Simulation summary

With r2SCAN, we obtain for CuRuO2 (R-3m) a unit-cell volume (hexagonal axes) of 134.8 Å³, a number of formula units Z of 3 and a volume per atom of 11.23 Å³.
Calculations on orthorhombic NdPt3Be2 (Cmmm) with r2SCAN yield a unit cell volume of 191.9 Å³ and a number of formula units Z of 2.
Calculations on rhombohedral WCo3 (R-3m) with SevenNet-l3i5 (machine-learned potential) yield a conventional cell volume (hexagonal axes, 36 atoms) of 417.6 Å³.
Calculations on trigonal CdHgTe2 (P3m1) with PET-MAD-S 1.6 (machine-learned potential) yield a volume of the unit cell of 141.6 Å³ and a number of atoms in the cell of 4.
With r2SCAN, we obtain for rhombohedral Ti2FeCoSb2 (R3m) a unit cell volume (hexagonal axes, 18 atoms) of 310.7 Å³ and a volume per atom of 17.26 Å³.
With MACE-MPA-0 (machine-learned potential), we obtain for TlTe (I4/mcm) a cell volume V (32 atoms) of 1113 Å³.
With PBEsol, we obtain for MgAg2SnSSe3 (Cm) a cell volume V of 412.7 Å³ and a number of formula units Z of 2.
With PBE, we obtain for tetragonal LiCrF4 (I4_1md) a conventional cell volume of 262.1 Å³ and a number of formula units Z of 4.
With r²SCAN+SOC, we obtain for monoclinic SrPt2InSb (P2_1/m) a unit cell volume of 231.1 Å³ and a number of formula units Z of 2.
Calculations on tetragonal SnSiC2 (P-4m2) with PBE+D3 yield a unit-cell volume (4 atoms) of 52.15 Å³.
With r2SCAN, we obtain for hexagonal Ca3ZnAl3Ge2 (P-62m) a unit-cell volume of 187.1 Å³ and a number of atoms in the cell of 9.
With PBE, we obtain for cubic Sb2O3 (I2_13) a cell volume of 829.0 Å³, a number of atoms in the cell of 20 and a volume per atom of 41.45 Å³.
Calculations on monoclinic Cd6Te3S2Se (Cm) with HSE06 yield a volume of the conventional unit cell of 736.8 Å³, a number of atoms in the cell of 24 and a volume per atom of 30.70 Å³.
With PBEsol, we obtain for monoclinic Fe3CoS2Se2 (Pm) a unit cell volume (8 atoms) of 104.4 Å³.
Calculations on KCl with r2SCAN yield a unit-cell volume (Z = 4) of 249.0 Å³.
Calculations on tetragonal WGeSi (I4mm) with PET-OMAD-S (machine-learned potential) yield a cell volume V (6 atoms) of 84.82 Å³.